First-principles data

With PBE+D3(BJ), we obtain for tetragonal CuSnO2 [P4mm, no. 99] a cell volume of 61.18 Å³ and a number of formula units Z of 1.
With HSE06+D3, we obtain for CsRb2NaW2S8 [P-3m1] a cell volume (14 atoms) of 407.1 Å³.
With GFN1-xTB (tight binding), we obtain for rhombohedral Ga5N4As [R3m, no. 160] a cell volume (hexagonal axes, 30 atoms) of 450.6 Å³.
Calculations on monoclinic PbSbSeSF [C2/m, no. 12] with HSE06+D3 yield a cell volume (20 atoms) of 457.2 Å³.